First-principles data

CsRbCdFeH6 (P3m1) / r²SCAN / cell volume: 163.2 Å³ / number of formula units Z: 1 / volume per atom: 16.32 Å³
A15 V3Sb / HSE / cell volume (Z = 2): 115.9 Å³
InGa5NAs5 (P3m1) / GGA-PBEsol / cell volume: 259.7 Å³ / number of atoms in the cell: 12
LiC (Immm) / PBEsol+D3(BJ) / cell volume: 87.26 Å³ / number of atoms in the cell: 8 / volume per atom: 10.91 Å³
Mg2Rh2Hg (Cmcm) / r²SCAN / cell volume (20 atoms): 341.0 Å³
PtCuGaMg (F-43m) / MACE-MPA-0 (machine-learned potential) / cell volume: 237.2 Å³ / number of atoms in the cell: 16
Gd2CF2 (P-3m1) / r²SCAN / cell volume: 77.25 Å³ / number of atoms in the cell: 5
W2CoNi2Si4 (P3m1) / SevenNet-l3i5 (machine-learned potential) (remark: doubtful: it relaxed to a cell whose proportions differ from the given one's by over 8%) / cell volume: 125.9 Å³ / number of formula units Z: 1